DFT results

DFT-PBEsol gives SnPbGe2 (#26) (biaxially strained by +1.6% in the (001) plane, cell otherwise fixed) a lowest optical phonon frequency at Γ (imaginary shown as negative) of 26.26 1/cm.
DFT-PBEsol gives 8H-carborundum (+3% strain applied along the [1-100] axis) a lowest optical phonon frequency at Γ (imaginary shown as negative) of 107.5 1/cm, an average electronic part of the relative permittivity of 7.236 and an isotropically averaged refractive index n(λ → ∞) of 2.690. As measured, unstrained SiC (moissanite, P63mc) has a refractive index of 2.67. As measured, unstrained SiC (phase not stated) has an electronic permittivity of 6.7 (approximate).
rVV10 predicts that HfSSe (P3m1) (+2% biaxial strain in the (0001) plane, other dimensions held) has a lowest optical phonon frequency at Γ (imaginary shown as negative) of 13.43 1/cm.
DFT-PBEsol predicts that YMgAl4 (#216) has a lowest optical phonon frequency at Γ (imaginary shown as negative) of 158.7 1/cm and an electronic mean free path at T = 300 K of 3.520 nm.
MACE-MPA-0 (machine-learned potential) predicts that IrNi (#59) has a lowest optical phonon frequency at Γ (imaginary shown as negative) of 122.6 1/cm.
HSEsol gives Zr2MoAu (#123) a lowest optical phonon frequency at Γ (imaginary shown as negative) of 95.23 1/cm.
SG4 predicts that NiAs-type PtSn (#194) ((0001) in-plane biaxial strain of -0.75%) has a lowest optical phonon frequency at Γ (imaginary shown as negative) of 83.90 1/cm.
PET-OMat-S (machine-learned potential) predicts that Ti3Mo3C4 (P3m1) has a lowest optical phonon frequency at Γ (imaginary shown as negative) of -63.25 1/cm.
DFT-PBEsol predicts that CaAuF5 (P-1) (+1% biaxial strain in the (001) plane, other dimensions held) has a lowest optical phonon frequency at Γ (imaginary shown as negative) of 64.46 1/cm, an average electronic part of the relative permittivity of 2.296 and an isotropically averaged refractive index n(λ → ∞) of 1.515.
DFT-HSE06 predicts that VTiCN (#160) (P = 5 GPa) has a lowest optical phonon frequency at Γ (imaginary shown as negative) of 203.8 1/cm.
PET-OMAD-S+D3(BJ) (machine-learned potential) predicts that ordered Sn0.5Ge0.5Se2 (#12) (remark: doubtful: it relaxed to a cell whose proportions differ from the given one's by over 8%) has a lowest optical phonon frequency at Γ (imaginary shown as negative) of 61.45 1/cm.
DFT-r2SCAN gives SnSi7 (I-42m) a lowest optical phonon frequency at Γ (imaginary shown as negative) of 117.4 1/cm.